First-principles data

| compound | space group | method | centre of the filled Ru d states [eV] |
|---|---|---|---|
| orthorhombic LuRuB2 | Pnma, No. 62 | r2SCAN | -2.99 |